Simulation summary

EAM (force field) run on Fe3Ni5 [Cmmm] finished: unit-cell volume (16 atoms) = 179.1 Å³, volume per atom = 11.20 Å³
LDA run on Y3LuAl4 [Im-3m] finished: unit-cell volume = 345.2 Å³, number of formula units Z = 2
PET-MAD-S 1.6 (machine-learned potential) run on In2Al3P4As [R3m] finished: unit-cell volume (hexagonal axes) = 690.5 Å³, number of formula units Z = 3
vdW-DF3-opt2 run on KInSe2 [C2/c] (remark: it relaxed far from the starting structure) finished: unit-cell volume (64 atoms) = 2016 Å³, volume per atom = 31.50 Å³
HISS+SOC run on Tl3Cd2Cl7 [I4/mmm] finished: unit-cell volume (Z = 2) = 700.9 Å³
PBE run on ZrCoSi [Pnma] finished: unit-cell volume = 178.0 Å³, number of atoms in the cell = 12, volume per atom = 14.83 Å³
r2SCAN+U run on La2TiVO6 [P21/c] finished: unit-cell volume (20 atoms) = 248.6 Å³
Stillinger-Weber (force field) run on zinc-blende CdSe [F-43m] finished: unit-cell volume (Z = 4) = 221.4 Å³
PBEsol run on In2B2N3As [Imm2] finished: unit-cell volume = 209.9 Å³, number of formula units Z = 2
SevenNet-l3i5 (machine-learned potential) run on Cu2I4BrCl [Pm] finished: unit-cell volume = 268.1 Å³, number of formula units Z = 1
PBEsol run on Mn4Pt2CuAg [C222] finished: unit-cell volume (Z = 2) = 218.1 Å³
OFR2 run on 3C-SiC finished: unit-cell volume (8 atoms) = 83.39 Å³, volume per atom = 10.42 Å³
HSE06 run on tulameenite (FePt2Cu) finished: unit-cell volume = 55.58 Å³, number of atoms in the cell = 4, volume per atom = 13.90 Å³
r2SCAN run on LiIr3 [Imm2] finished: unit-cell volume = 108.7 Å³, number of atoms in the cell = 8
LDA run on δ-LiV2O5 [Cmcm] finished: unit-cell volume (Z = 4) = 377.5 Å³
r2SCAN+rVV10 run on Ag2In2SSe3 [C2] finished: unit-cell volume = 423.0 Å³, number of atoms in the cell = 16, volume per atom = 26.44 Å³
r2SCAN run on Mn2Co2Zn [R-3m] finished: unit-cell volume (hexagonal axes, 15 atoms) = 189.9 Å³
PET-OMAD-S (machine-learned potential) run on SrMgCu2Zn2 [P-3m1] finished: unit-cell volume (Z = 1) = 113.5 Å³, volume per atom = 18.91 Å³
PBEsol run on Be2Zn2S3Se [Pm] finished: unit-cell volume (8 atoms) = 138.2 Å³
PET-OMat-S (machine-learned potential) run on Y2WCo2 [Immm] finished: unit-cell volume = 188.3 Å³, number of formula units Z = 2
PET-OMat-S+D3(BJ) (machine-learned potential) run on bromoform (CHBr3) [P63] finished: unit-cell volume = 240.9 Å³, number of atoms in the cell = 10
r2SCAN run on Pt7Cu [Fm-3m] finished: unit-cell volume = 475.5 Å³, number of formula units Z = 4
PBEsol run on ScPt2In [Fm-3m] finished: unit-cell volume = 275.7 Å³, number of formula units Z = 4, volume per atom = 17.23 Å³
r2SCAN run on LiSc4O5 [I4/m] finished: unit-cell volume (Z = 2) = 209.8 Å³
PBE run on As3SbSeTe5 [Cm] finished: unit-cell volume (20 atoms) = 600.9 Å³, volume per atom = 30.05 Å³
r2SCAN run on LaZnC [C2/m] finished: unit-cell volume = 244.2 Å³, number of formula units Z = 4
PBE run on KNa4 [I4/mmm] finished: unit-cell volume = 461.0 Å³, number of formula units Z = 2
rVV10 run on CrI2 [Cmc21] finished: unit-cell volume (Z = 4) = 402.7 Å³
r2SCAN+D3(BJ) run on C7H9N [Fdd2] finished: unit-cell volume = 1222 Å³, number of atoms in the cell = 136
r2SCAN run on ScHf2CN2 [P4/nmm] finished: unit-cell volume (Z = 2) = 141.7 Å³
MACE-MPA-0 (machine-learned potential) run on Mn2Ni2PdCu [I4/mmm] finished: unit-cell volume = 314.7 Å³, number of formula units Z = 4
r2SCAN run on BaIrGeO6 [P312] finished: unit-cell volume = 131.9 Å³, number of atoms in the cell = 9, volume per atom = 14.66 Å³